Calculated properties

At the r²SCAN level, CaZn3 (R-3m) shows an E above hull of 11 meV per atom, an atomisation energy per atom of 1.90 eV atom⁻¹, a N(E$_{F}$) of 0.39 per eV per atom, a bare Sommerfeld coefficient of 3.64 mJ/(mol K²) and a crystallographic density D$_{x}$ of 5.36 g/cc.

According to r²SCAN, Ba$_{3}$CuIn$_{2}$ (C2/c) has an E above hull of 70 meV per atom, an atomisation energy per atom of 2.81 eV atom⁻¹, a N(E$_{F}$) of 0.75 per eV per atom, a bare Sommerfeld coefficient of 10.62 mJ/(mol K²) and a crystallographic density D$_{x}$ of 5.09 g/cc.

At the r²SCAN level, Zr$_{39}$Cu$_{33}$Ti$_{28}$ amorphous alloy (at.%) (remark: a learned potential made the glass; some cells are partly ordered) shows a N(E$_{F}$) of 1 per eV per atom and a Sommerfeld parameter γ without mass enhancement of 2.9 ×10⁻⁴ k_B/K per atom.

At the r2SCAN+U level, Sr$_{2}$FeAlO$_{6}$ (P4/mmm) shows an E above hull of 42 meV per atom, a N(E$_{F}$) of 0.27 per eV per atom, a bare Sommerfeld coefficient of 6.5 mJ/(mol K²) and a crystallographic density D$_{x}$ of 5.31 g/cc.